Crystal, Space group, System, Method, Frequency below which heat is carried in 100 nm grains (50%) [cm-1], Frequency below which heat is carried in 100 nm grains (90%) [cm-1]
VCr₂ScO₆, R3, evaluated at temperature T = 600 K, r2SCAN+U, 128, 283
NiMg₃₁O₃₂, Pm3̄m, evaluated at temperature T = 600 K, r2SCAN+U, 164, 446